Computed values

Zn3In2Se6 in R3, interstitial Se, in the growth that favours it most; r2SCAN+rVV10 with HSE06 band edges; formation energy in the -1 charge state with the Fermi level at the valence band maximum: 4.62 eV; formation energy in the -2 charge state with the Fermi level at the valence band maximum: 6.48 eV
ZrO2 in P42/nmc, Al interstitial defect, in the growth environment that most promotes this defect; r2SCAN with HSE06 band edges (remark: further charges may be stable); formation energy in the +3 charge state with the Fermi level at the valence band maximum: -9.60 eV; formation energy in the +2 charge state with the Fermi level at the valence band maximum: -4.74 eV; formation energy in the +1 charge state with the Fermi level at the valence band maximum: 0.31 eV
B-Ta2O5 in C2/c, Pt-for-Ta substitution, in the growth environment that most promotes this defect; r2SCAN with HSE06 band edges; formation energy in the 0 charge state with the Fermi level at the valence band maximum: 2.29 eV; formation energy in the -1 charge state with the Fermi level at the valence band maximum: 3.83 eV; formation energy in the -2 charge state with the Fermi level at the valence band maximum: 7.53 eV; formation energy in the -3 charge state with the Fermi level at the valence band maximum: 11.51 eV
SnB2O3F2 in P31m, O vacancy, in the growth environment that most promotes this defect; r2SCAN+rVV10 with HSE06 band edges (remark: further charges may be stable); formation energy in the +2 charge state with the Fermi level at the valence band maximum: -2.39 eV; formation energy in the +1 charge state with the Fermi level at the valence band maximum: 0.53 eV; formation energy in the 0 charge state with the Fermi level at the valence band maximum: 3.04 eV; formation energy in the -1 charge state with the Fermi level at the valence band maximum: 7.88 eV; formation energy in the -2 charge state with the Fermi level at the valence band maximum: 12.18 eV
Ca3Ga2P4 in C2/c, Li-for-Ca substitution, Wyckoff position 8f (0.12, 0.37, 0.98), at the chemical potential limit most favorable to the defect; r2SCAN with HSE06 band edges; formation energy in the 0 charge state with the Fermi level at the valence band maximum: 1.05 eV; formation energy in the -1 charge state with the Fermi level at the valence band maximum: 1.07 eV
ZnBe2Se3 in Cc, H interstitial defect, in the growth environment that most promotes this defect; r2SCAN with HSE06 band edges; formation energy in the +1 charge state with the Fermi level at the valence band maximum: 1.00 eV; formation energy in the -1 charge state with the Fermi level at the valence band maximum: 4.13 eV
HTeO3 in Pna21, N-for-O substitution, 4a site (0.23, 0.0, 0.68), in equilibrium with the host's decomposition products; r2SCAN+rVV10 with HSE06 band edges; formation energy in the +1 charge state with the Fermi level at the valence band maximum: 3.48 eV; formation energy in the 0 charge state with the Fermi level at the valence band maximum: 4.23 eV; formation energy in the -1 charge state with the Fermi level at the valence band maximum: 5.30 eV
MgCdTe2 in I-42d, Dy-for-Cd substitution, in the growth environment that most promotes this defect; r2SCAN+rVV10 with HSE06 band edges; formation energy in the +1 charge state with the Fermi level at the valence band maximum: -0.24 eV; formation energy in the -1 charge state with the Fermi level at the valence band maximum: 4.27 eV; formation energy in the -2 charge state with the Fermi level at the valence band maximum: 7.63 eV
MoSeS in P-3m1, Ni-for-Mo substitution, in the growth environment that most promotes this defect; r2SCAN+rVV10 with HSE06 band edges (remark: further charges may be stable); formation energy in the +2 charge state with the Fermi level at the valence band maximum: 3.25 eV; formation energy in the +1 charge state with the Fermi level at the valence band maximum: 2.69 eV; formation energy in the 0 charge state with the Fermi level at the valence band maximum: 2.75 eV; formation energy in the -1 charge state with the Fermi level at the valence band maximum: 3.30 eV; formation energy in the -2 charge state with the Fermi level at the valence band maximum: 4.33 eV; formation energy in the -3 charge state with the Fermi level at the valence band maximum: 5.92 eV
β-RbSmMo2O8, antisite Sm on the Rb sublattice, in the growth environment that most promotes this defect; r2SCAN with HSE06 band edges (remark: further charges may be stable); formation energy in the +2 charge state with the Fermi level at the valence band maximum: -5.90 eV; formation energy in the +1 charge state with the Fermi level at the valence band maximum: -1.67 eV; formation energy in the 0 charge state with the Fermi level at the valence band maximum: 2.80 eV; formation energy in the -1 charge state with the Fermi level at the valence band maximum: 7.20 eV; formation energy in the -2 charge state with the Fermi level at the valence band maximum: 11.73 eV
rutile TiO2, N-for-O substitution, in the growth environment that most promotes this defect; r2SCAN with HSE06 band edges (remark: further charges may be stable); formation energy in the +3 charge state with the Fermi level at the valence band maximum: -1.48 eV; formation energy in the +2 charge state with the Fermi level at the valence band maximum: 0.03 eV; formation energy in the +1 charge state with the Fermi level at the valence band maximum: 1.47 eV; formation energy in the 0 charge state with the Fermi level at the valence band maximum: 2.42 eV; formation energy in the -1 charge state with the Fermi level at the valence band maximum: 3.66 eV
4H-SiC, C vacancy, under growth conditions most conducive to the defect, on the 2a site at (0, 0, 0.19); r2SCAN with HSE06 band edges; formation energy in the +2 charge state with the Fermi level at the valence band maximum: 0.74 eV; formation energy in the +1 charge state with the Fermi level at the valence band maximum: 2.42 eV; formation energy in the 0 charge state with the Fermi level at the valence band maximum: 4.35 eV; formation energy in the -1 charge state with the Fermi level at the valence band maximum: 7.14 eV; formation energy in the -2 charge state with the Fermi level at the valence band maximum: 9.95 eV
Cd2Sn2AsP3 in C2, Al on Sn's site, in the growth that favours it most; r2SCAN+rVV10 with HSE06 band edges; formation energy in the 0 charge state with the Fermi level at the valence band maximum: 0.87 eV; formation energy in the -1 charge state with the Fermi level at the valence band maximum: 0.90 eV
Ag2CdSiTe4 in I-42m, antisite Te on the Cd sublattice, in the growth environment that most promotes this defect; r2SCAN+rVV10 with HSE06 band edges; formation energy in the +1 charge state with the Fermi level at the valence band maximum: 0.84 eV; formation energy in the 0 charge state with the Fermi level at the valence band maximum: 0.93 eV; formation energy in the -1 charge state with the Fermi level at the valence band maximum: 1.72 eV; formation energy in the -2 charge state with the Fermi level at the valence band maximum: 2.73 eV
Ag2BeSnS4 in I-4, Ag on Sn's site, in the growth that favours it most; r2SCAN with HSE06 band edges; formation energy in the -2 charge state with the Fermi level at the valence band maximum: 4.32 eV; formation energy in the -3 charge state with the Fermi level at the valence band maximum: 6.42 eV
Be2Te7Cl6 in Pnnm, Se-for-Cl substitution, 8h site at (0.14, 0.15, 0.15), in equilibrium with the host's decomposition products; r2SCAN+rVV10 with HSE06 band edges; formation energy in the +1 charge state with the Fermi level at the valence band maximum: 0.76 eV; formation energy in the 0 charge state with the Fermi level at the valence band maximum: 1.18 eV; formation energy in the -1 charge state with the Fermi level at the valence band maximum: 1.71 eV